alpha-Fe2O3 (R-3c) by r²SCAN+U => highest phonon frequency 668 cm-1, mean phonon frequency 363 cm-1, Debye temperature of the mean phonon frequency 697 K, widest phonon gap 0 cm-1, zero point energy 67.5 meV/atom, isochoric specific heat at 298 K 0.598 J/(g K) [lab value: Debye temperature = 660 K (calorimetric, near 0 K, from T^3 law)]
double perovskite Y₂CoMnO₆ by r²SCAN+U => volume 11.0 Å³/atom
CaIn₂P₂ (No. 166) by HSE06 with spin–orbit coupling => undoped Seebeck coefficient with scattering by density of states (600 K) 424 μV/K, undoped Seebeck coefficient with scattering by density of states (900 K) 386 μV/K
GeSe glass (atomic ratio Ge:Se = 29:71) by r²SCAN+rVV10 (remark: a learned potential made the glass) => density 4.09 g/cm³
CH2ClI (Pna21), at 4 GPa by rVV10 (remark: doubtful: two programs disagree under rVV10) => hole mass (harmonic mean over directions) 2.750 m_e
interface between Ca (111) and PbF₂ (111) by r²SCAN+rVV10 with HSE06 band edges (remark: the interface didn't stay intact) => electron barrier 2.42 eV
Ni₃FeSe₄ (No. 215) by r²SCAN+U and HSE06 => largest longitudinal e 0.39 C/m², largest longitudinal d 12.2 pC/N, largest shear d 19.5 pC/N, size of hydrostatic d 1.7 pC/N, largest longitudinal g 125 mV m/N, largest thickness coupling k2 3.2 %
BaSrTi₂N₄ (No. 99), n-type carriers by HSE06 with spin–orbit coupling => highest power factor over relaxation time (300 K) 7.3 ×10¹⁰ W/(m K² s), highest power factor over relaxation time (600 K) 14 ×10¹⁰ W/(m K² s), highest power factor over relaxation time (900 K) 20 ×10¹⁰ W/(m K² s)
Sc6PTe3S2 (C2/m) by r2SCAN => interband ε2 (0.5 eV) 48, interband ε2 (0.75 eV) 23, interband ε2 (1 eV) 7.4, interband ε2 (1.25 eV) 6.4, interband ε2 (1.5 eV) 7.9, interband ε2 (2 eV) 13
trirutile-type MgTa₂O₆, Cr on the Mg site by r²SCAN with HSE06 band edges => unpaired electrons (charge +4) 0.00, unpaired electrons (charge +3) 1, unpaired electrons (charge +2) 2, unpaired electrons (charge +1) 3, unpaired electrons (charge 0) 4
Sc₂Hf₅N₈ (No. 71) by r2SCAN => density 10.08 g/cm³, energy above competing phases 58 meV/atom, cohesive energy 7.15 eV/atom, states at Fermi level 0.13 per eV per atom
Rb2BaNp2S7 (I4/mmm) by r²SCAN+rVV10 => mean Bader charge (Rb) 0.84 e, mean Bader charge (Ba) 1.57 e, mean Bader charge (Np) 2.01 e, mean Bader charge (S) -1.04 e
ordered CaIn₀.₅Ga₃.₅ (No. 115) by r2SCAN => nearest neighbours (Ga–Ga) 2.44 Å, nearest neighbours (In–Ga) 2.70 Å, nearest neighbours (Ca–Ga) 3.33 Å
C₁₆H₁₂K₂O₆ (No. 14), F on the O site, Wyck. 4e, frac. coords [0.08, 0.66, 0.32] by r²SCAN+rVV10 with HSE06 band edges => zero phonon line (hole capture at charge 0) 2.68 eV, relaxation energy (hole capture at charge 0) 0.55 eV, mean phonon energy (hole capture at charge 0) 121 meV, classical barrier to nonradiative capture (hole capture at charge 0) 2.09 eV, emission peak if radiative (hole capture at charge 0) 2.14 eV, emission width at 300 K (hole capture at charge 0) 0.61 eV
TeSe2 (C2), at 600 K by r²SCAN+rVV10 => lattice thermal conductivity 1.0 W/(m K), isotopically pure lattice thermal conductivity 1.0 W/(m K), lattice thermal conductivity in 100 nm grains 0.89 W/(m K), lattice thermal diffusivity 0.72 mm²/s, isochoric heat capacity 1.43 MJ/(m³ K), heat capacity weighted anharmonic linewidth percent of frequency 5.1
ZrNbGaC (No. 187) by r2SCAN => volume 15.6 Å³/atom